[r2SCAN] Ba1 O17 Sc4 Si5 (P2_1/m): average volume per atom = 12.1 Å³ per atom
[r2SCAN+rVV10] TlV3O6(SeO3)2 (P63), at 600 K: κ_lat (a axis) = 1.1 W m⁻¹ K⁻¹, b-direction phonon thermal conductivity kph = 1.1 W m⁻¹ K⁻¹, lattice thermal conductivity κl in the c direction = 0.51 W m⁻¹ K⁻¹
[r2SCAN] AgBO2 (silver metaborate) (Cc): total (electronic + ionic) dielectric constant = 5.8
[rev-vdW-DF2] S4 W1 Zr1 (P2/m): ΔHf = -1.12 eV/atom
[r2SCAN] a-Hf2Si2N2O5, missing N atom, average over sites (remark: the same calculation in HSE06 failed its lab check in oxides; a learned potential made the glass): (2+/1+) level relative to the valence band maximum = 1.30 eV
[r2SCAN] CsSrF3 (cesium strontium trifluoride) (R-3c): average volume per atom = 21.4 Å³ per atom
[r2SCAN+rVV10] K2 Mo1 O8 Pb1 W1 (R3m): hole effective mass mh* harmonically averaged over directions = 1.127 m₀
[r2SCAN+U] Mg3Mn5O4(BO3)4 (P1): bulk elastic modulus = 134 GPa
[r2SCAN] Ca2 Ni6 P5 (I4/mmm): calculated bandgap = 0.00 eV
[r2SCAN] Ge4 La2 Ni3 Sn1 (P-4m2): density of states at the Fermi level with spin-orbit coupling = 0.35 per eV per atom
[r2SCAN] N3 Np1 Pu1 (C2/m): Np-6d N(EF) per eV per Np atom = 0.092, Np-5f N(EF) per eV per Np atom = 0.55, Pu-6d N(EF) per eV per Pu atom = 0.094, Pu-5f N(EF) per eV per Pu atom = 1.26, N-2p N(EF) per eV per N atom = 0.034
[HSE06+D3(BJ)] Mo3 S7 Ta1 Te1 (P3m1), substitutional P impurity at the S site (site 1 of 7), 1-in-28 replacement: mean density of states in a window of roughly ±0.4 eV centred on EF = 0.188 states/eV per atom
[r2SCANh] Ag8 Al8 Cd16 S31 Te1 (Cm): total magnetic moment per atom = 0.00 μB/atom
[r2SCAN+rVV10 shifted to the HSE06 gap] Ag1 Au1 K4 P2 (C2/m): calculated absorption edge offset above Eg = 0.40 eV, direct-transition absorption onset at α = 10 × 10⁴ cm⁻¹ = 2.29 eV, optical absorption coefficient for vertical transitions at a wavelength of 589 nm = 3.5 per μm, ideal solar cell efficiency η (thickness L = 0.5 μm, direct absorption) = 20.0 %
[r2SCAN+rVV10] SnF4 (I4/mmm): root-mean-square displacement of Sn along one axis at 298 K = 0.077 Å, root-mean-square displacement of F along one axis at 298 K = 0.117 Å
[r2SCAN+rVV10 with HSE06 band edges] NdMg2(110) [Fd-3m]/BP(110) [F-43m] interface (remark: this method failed a lab check: a barrier's change between two metals on one substrate; 4f levels left out): barrier height ΦBn = 1.31 eV, barrier height ΦBp = 0.640 eV